Calculated properties

r²SCAN+rVV10 gives Cs2BaSrI6 (P21/c) a heat of formation of -1.93 eV per atom.
GGA-PBE gives BrSSc (Pmmn) a crystallographic density Dx of 2.91 g/cm3, an energy above the convex hull of competing phases of -16 meV atom⁻¹ and a cohesive energy per atom of 4.72 eV per atom.
r²SCAN predicts that RhTaW2 (P4/mmm) has a min. optical phonon freq. at Γ (imag. as negative) of 100.3 cm^-1.
r²SCAN predicts that Si incorporated on the Sb sublattice (3-fold site) in a sheet of Bi2S3Sb2SeTe2 (x_Si = 12.5%) has a calculated width of the largest electronic gap close to EF of 0.675 eV and a calculated energy gap between occupied and unoccupied states of 0.000 eV.
GGA-PBEsol predicts that BeS2Zn (R3m) has a crystallographic density Dx of 3.446 g/cm3, a mean nearest-neighbor separation of 2.152 Å, a lattice parameter a of 3.608 Å, a cell length c of 17.77 Å and a mean Be-site bond distance (CN = 4) of 2.153 Å.
HSE06 predicts that Zn8Ti3SnO16 (Pm) has a calculated E_gap with SO coupling of 3.43 eV.
GGA-PBEsol gives AlPO4 (I-4) (at 4 GPa) a relative volume variation of -16.43 %.
r²SCAN gives IrRhTe4 (P-3m1) a crystallographic density Dx of 9.00 g/cm3, an energy above the convex hull of competing phases of 37 meV atom⁻¹, a cohesive energy per atom of 3.97 eV per atom and a total DOS at the Fermi energy of 0.55 per eV per atom.